| Crystal | Space group | Functional | Result |
|---|---|---|---|
| Rh<sub>5</sub>Pt | #65 | DFT-PBEsol | unit cell volume 165.0 Å³; number of atoms in the cell 12 |
| In<sub>2</sub>GaN<sub>3</sub> | #36 | DFT-PBE | unit cell volume 347.6 Å³; number of formula units Z 4 |